DFT results

When MoSSe (space group No. 164) is calculated with PBE+D3(BJ), the cell volume (6 atoms) is 110.7 Å³ and the volume per atom is 18.44 Å³.

We ran PET-OMat-S (machine-learned potential) on AlFe2La3O9 (space group No. 65) and found that its cell volume is 355.8 Å³, its number of atoms in the cell is 30 and its volume per atom is 11.86 Å³.

We ran SevenNet-0+D3(BJ) (machine-learned potential) on Bi2MnTe4 (space group No. 166) and found that its cell volume (hexagonal axes, Z = 3) is 641.1 Å³.

When Cs2RbMg2Br7 (space group I4/mmm) is calculated with r2SCAN+rVV10, the cell volume (24 atoms) is 795.4 Å³.

When Bi2Pb4S7 (space group No. 63) is calculated with r2SCAN+rVV10, the cell volume (52 atoms) is 1353 Å³.

We ran SevenNet-l3i5+D3(BJ) (machine-learned potential) on AgNa2F3 (space group No. 71) and found that its cell volume is 162.2 Å³, its number of atoms in the cell is 12 and its volume per atom is 13.52 Å³.

When NiMo (space group No. 123) is calculated with MS-B86bl, the cell volume is 25.80 Å³ and the number of atoms in the cell is 2.

We ran HSE on full-Heusler AuBa2Sb and found that its cell volume is 566.9 Å³ and its number of formula units Z is 4.

When rock-salt InAs (space group Fm-3m) is calculated with vdW-DF-cx, the cell volume is 186.0 Å³, the number of atoms in the cell is 8 and the volume per atom is 23.25 Å³.

We ran optB88-vdW on rock-salt ZnO (space group Fm-3m) and found that its cell volume (8 atoms) is 80.04 Å³ and its volume per atom is 10.01 Å³.

When ScAg5As (space group P4/mmm) is calculated with r2SCAN+rVV10, the cell volume (Z = 1) is 132.6 Å³ and the volume per atom is 18.94 Å³.

We ran PET-OMat-S (machine-learned potential) on L12 NbCo3 (space group Pm-3m) and found that its cell volume is 48.41 Å³, its number of formula units Z is 1 and its volume per atom is 12.10 Å³.

We ran r2SCAN+U+rVV10 on CsGeVI6 (space group No. 5) and found that its cell volume (Z = 2) is 810.5 Å³.

When Bi2S3 (bismuth sulfide) (space group No. 12) is calculated with r2SCAN+rVV10, the cell volume is 510.2 Å³, the number of atoms in the cell is 20 and the volume per atom is 25.51 Å³.

We ran r2SCAN+rVV10 on K2HfI6 (space group C2/m) and found that its cell volume (18 atoms) is 732.1 Å³.

We ran optB88-vdW on Sn2HfS6 (space group No. 148) and found that its cell volume (hexagonal axes, Z = 3) is 635.7 Å³.

When Sn2NiMgLa (space group No. 129) is calculated with r²SCAN, the cell volume is 231.6 Å³, the number of formula units Z is 2 and the volume per atom is 23.16 Å³.

We ran GGA-PBEsol on Pt4CuAg3Bi8 (space group P-3m1) and found that its cell volume (Z = 1) is 373.6 Å³.

When Ta3W4 (space group R3m) is calculated with GGA-PBEsol, the cell volume (hexagonal axes, Z = 3) is 344.4 Å³.

We ran GGA-PBEsol on In6NPAs4 (space group No. 6) and found that its cell volume (Z = 1) is 302.3 Å³.

When HgCdSSe (space group No. 156) is calculated with r²SCAN, the cell volume is 110.1 Å³ and the number of formula units Z is 1.

We ran r2SCAN+D4 on Cd2Te3I2Br2 (space group No. 164) and found that its cell volume (18 atoms) is 603.0 Å³ and its volume per atom is 33.50 Å³.

When GaAlAg2Se4 (space group No. 82) is calculated with GGA-PBEsol, the cell volume is 387.0 Å³ and the number of atoms in the cell is 16.

We ran HSE03 on Ti2TaCN2 (space group Imm2) and found that its cell volume (12 atoms) is 119.9 Å³.

We ran MACE-MPA-0 (machine-learned potential) on Zr3CdC (space group Cmcm) and found that its cell volume (20 atoms) is 381.0 Å³.

We ran r²SCAN on Ni2GdSi (space group No. 63) and found that its cell volume (16 atoms) is 253.8 Å³.

We ran r2SCAN+D4 on Bi2TaO4F3 (space group Cm) and found that its cell volume (20 atoms) is 257.0 Å³.

When Al5GaTi4 (space group No. 83) is calculated with r²SCAN, the cell volume is 158.7 Å³ and the number of atoms in the cell is 10.

When Sn4Ca2Ba (space group No. 71) is calculated with MACE-MPA-0 (machine-learned potential), the cell volume is 460.4 Å³ and the number of formula units Z is 2.

When A15 ReMo3 is calculated with GGA-PBEsol, the cell volume is 122.5 Å³ and the number of atoms in the cell is 8.

When MgRbSbCl6 (space group No. 149) is calculated with PET-OMAD-S (machine-learned potential), the cell volume (9 atoms) is 280.2 Å³.

When SbB3O6 (space group No. 146) is calculated with r²SCAN, the cell volume (hexagonal axes, 30 atoms) is 362.4 Å³.